At the DFT (PBEsol) level, K$_{2}$TiN$_{2}$ (space group P$\bar{3}$m1, No. 164) shows a unit cell volume (5 atoms) of 89.71 Å³. At the r²SCAN+rVV10 level, KLaTc2O6 (space group Pmma) shows a conventional cell volume of 246.2 Å³, a number of formula units Z of 2 and a volume per atom of 12.31 Å³. According to MACE-MPA-0 (machine-learned potential), CoAl$_{2}$ (space group P2/m, No. 10) has a cell volume V (Z = 2) of 78.08 Å³ and a volume per atom of 13.01 Å³. At the SevenNet-l3i5 (machine-learned potential) level, MgCu4O5 (space group P63mc) (remark: doubtful: it relaxed to a cell whose proportions differ from the given one's by over 8%) shows a unit-cell volume (Z = 2) of 234.6 Å³. At the r2SCAN meta-GGA level, HgGa$_{2}$O$_{4}$ (space group Pnma, No. 62) shows a volume of the conventional unit cell of 331.2 Å³ and a number of atoms in the cell of 28. According to DFT (PBEsol), CaCoF$_{4}$ (space group I4$_{1}$/a, No. 88) has a unit cell volume (24 atoms) of 299.5 Å³ and a volume per atom of 12.48 Å³. At the DFT (PBEsol) level, CsRbMn$_{2}$Br$_{6}$ (space group P$\bar{6}$m2, No. 187) (remark: not the ground state) shows a conventional cell volume of 309.1 Å³ and a number of formula units Z of 1. At the r²SCAN+rVV10 level, HfO(CO$_{3}$) (space group P$\bar{1}$, No. 2) shows a unit cell volume (Z = 2) of 139.3 Å³. At the DFT (PBEsol) level, Y$_{5}$CoHg$_{4}$ (space group P4/mmm, No. 123) shows a unit-cell volume of 232.5 Å³ and a number of formula units Z of 1. At the MACE-MPA-0 (machine-learned potential) level, Ge$_{2}$N$_{2}$O (space group Cmc2$_{1}$, No. 36) shows a volume of the unit cell of 283.1 Å³, a number of formula units Z of 4 and a volume per atom of 14.15 Å³. At the DFT (PBEsol) level, ScCr$_{2}$Te$_{4}$ (space group C2/m, No. 12) shows a unit-cell volume (14 atoms) of 349.4 Å³. According to r2SCAN meta-GGA, La$_{2}$Ni$_{4}$SnAs$_{3}$ (space group P$\bar{4}$m2, No. 115) has a cell volume V of 177.6 Å³, a number of formula units Z of 1 and a volume per atom of 17.76 Å³. According to PET-OMAD-S (machine-learned potential), InAl$_{2}$Ga$_{3}$N$_{6}$ (space group P1, No. 1) has a cell volume (Z = 1) of 140.0 Å³ and a volume per atom of 11.67 Å³. According to WC, CsAu$_{3}$Se$_{2}$ (space group P$\bar{3}$m1, No. 164) has a volume of the unit cell (6 atoms) of 177.6 Å³. At the r²SCAN+rVV10 level, Ra2N2Br (space group C2/c) shows a unit cell volume (Z = 4) of 530.2 Å³ and a volume per atom of 26.51 Å³. According to r2SCAN meta-GGA, K$_{2}$MgPt$_{2}$O$_{6}$ (space group C2/m, No. 12) has a cell volume of 302.5 Å³ and a number of atoms in the cell of 22. At the PET-MAD-S 1.6 (machine-learned potential) level, Sc$_{2}$TeS (space group P6$_{3}$/mmc, No. 194) shows a conventional cell volume of 168.4 Å³, a number of formula units Z of 2 and a volume per atom of 21.05 Å³. At the HSE12 level, TaTiMn (space group Imma) (remark: doubtful: it relaxed to a cell whose proportions differ from the given one's by over 8%) shows a unit-cell volume (12 atoms) of 179.0 Å³. At the HSEsol level, AuAl$_{31}$Sn$_{16}$Te$_{16}$ (space group P2, No. 3) shows a unit-cell volume (Z = 1) of 1887 Å³. At the r²SCAN+rVV10 level, Pt$_{2}$CdCu (space group P4mm, No. 99) shows a volume of the conventional unit cell of 60.68 Å³, a number of formula units Z of 1 and a volume per atom of 15.17 Å³. According to r2SCAN meta-GGA, InGa2SbAs4 (space group Pmm2) has a conventional cell volume (Z = 1) of 215.6 Å³. At the PET-OMAD-S (machine-learned potential) level, ordered InP$_{0.6}$As$_{0.2}$Sb$_{0.2}$ (space group R3m, No. 160) shows a cell volume V (hexagonal axes, 30 atoms) of 829.0 Å³ and a volume per atom of 27.63 Å³. According to SevenNet-0 (machine-learned potential), MoRu$_{5}$Si$_{4}$ (space group P4/mmm, No. 123) has a volume of the unit cell of 132.3 Å³, a number of formula units Z of 1 and a volume per atom of 13.23 Å³. At the r2SCAN meta-GGA level, BaZn$_{2}$GeGa (space group I4mm, No. 107) shows a volume of the unit cell of 216.6 Å³ and a number of atoms in the cell of 10.